DFT results

4H-Ag, Al as a dilute alloying solute | r2SCAN (remark: it replaces Ag) | heat of solution from its element -0.15 eV | heat of solution at saturation 0.16 eV | change of volume -2.6 Å³ per solute atom
LaNi$_2$Al$_3$ (Cmcm), Sn as a dilute alloying solute | r2SCAN (remark: it replaces Al; with a chemical potential of -0.96 eV for the replaced atom) | heat of solution from its element -0.54 eV
Ta$_2$Si (I4/mcm), dilute B substituting for Si | r2SCAN (remark: with a chemical potential of -1.64 eV for the replaced atom) | heat of solution from its element -1.27 eV
orthorhombic Mo$_2$C, dilute B substituting for C | r2SCAN (remark: with a chemical potential of -0.4 eV for the replaced atom) | heat of solution from its element -0.53 eV
V$_2$IrB$_2$ (Pnnm), Co as a dilute alloying solute | r2SCAN (remark: it replaces Ir; with a chemical potential of -0.35 eV for the replaced atom) | heat of solution from its element 0.08 eV
hcp Ru (P63/mmc), dilute Cr solute | r2SCAN (remark: it replaces Ru) | heat of solution from its element 0.21 eV | heat of solution at saturation 0.21 eV | change of volume -0.9 Å³ per solute atom | solute moment 1.9 μB
theta-TaN (P-6m2), dilute Sn solute | r2SCAN (remark: it replaces Ta; with a chemical potential of -1.59 eV for the replaced atom) | heat of solution from its element 3.96 eV
Ta$_3$AlC$_2$ MAX phase, La as a dilute alloying solute | r2SCAN (remark: it replaces Ta; with a chemical potential of -1.0 eV for the replaced atom) | heat of solution from its element 2.63 eV
NiPt$_3$ (P4/mmm), Zn as a dilute alloying solute | r2SCAN (remark: it replaces Ni; with a chemical potential of -0.31 eV for the replaced atom) | heat of solution from its element -1.13 eV
1T-VSe2 (P-3m1), dilute Si solute | r²SCAN+rVV10 (remark: it replaces V; with a chemical potential of -2.55 eV for the replaced atom) | heat of solution from its element -1.13 eV
NiSi$_2$ (Fm-3m), Mg as a dilute alloying solute | r2SCAN (remark: it replaces Si; with a chemical potential of -0.1 eV for the replaced atom) | heat of solution from its element -0.64 eV
NiZnSb (F-43m), dilute W solute | r2SCAN (remark: it replaces Zn; with a chemical potential of -0.22 eV for the replaced atom) | heat of solution from its element 0.95 eV
PbOsO$_3$ (Fd-3m), V as a dilute alloying solute | r2SCAN (remark: it replaces Os; with a chemical potential of 0.0 eV for the replaced atom) | heat of solution from its element -4.81 eV
marcasite-type CoSe$_2$, Fe as a dilute alloying solute | r2SCAN (remark: it replaces Co; with a chemical potential of -1.01 eV for the replaced atom) | heat of solution from its element -0.78 eV
hexagonal WC (P-6m2), In as a dilute alloying solute | r2SCAN (remark: it replaces W; with a chemical potential of -0.35 eV for the replaced atom) | heat of solution from its element 5.48 eV
Mn$_2$CoGe (Imm2), dilute B substituting for Ge | r2SCAN (remark: with a chemical potential of -0.23 eV for the replaced atom) | heat of solution from its element 0.81 eV
Ca$_2$RhCu$_3$ (R-3m), Sn as a dilute alloying solute | r2SCAN (remark: it replaces Cu; with a chemical potential of -0.16 eV for the replaced atom) | heat of solution from its element -0.72 eV
TiTaC2 (P4/mmm), dilute Si solute | r2SCAN (remark: it replaces Ta; with a chemical potential of -1.51 eV for the replaced atom) | heat of solution from its element 2.50 eV
TaFe2 (P63/mmc), dilute Sn solute | r2SCAN (remark: it replaces Ta; with a chemical potential of -0.25 eV for the replaced atom) | heat of solution from its element 0.11 eV
1T-PdTe$_2$, Cu as a dilute alloying solute | r²SCAN+rVV10 (remark: it replaces Pd; with a chemical potential of -1.05 eV for the replaced atom) | heat of solution from its element 0.00 eV
Al, Ir as a dilute alloying solute | r2SCAN (remark: it replaces Al) | heat of solution from its element -2.07 eV | heat of solution at saturation 0.95 eV | change of volume -7.6 Å³ per solute atom | strongest binding with a neighbouring vacancy 0.06 eV
Heusler Co$_2$MnSi, Ge as a dilute alloying solute | r2SCAN (remark: it replaces Si; with a chemical potential of -1.51 eV for the replaced atom) | heat of solution from its element -0.60 eV
Ti2Ag (I4/mmm), dilute Mn solute | r2SCAN (remark: it replaces Ag; with a chemical potential of -0.13 eV for the replaced atom) | heat of solution from its element 0.31 eV